First-principles data

hexagonal Ba3Pt4Au11 in P-62m; r²SCAN; total spin moment 0.00 μB per formula unit
tetragonal Y2FePt4Ge3 in P-4m2; r²SCAN; magnetic moment 0.00 μB per formula unit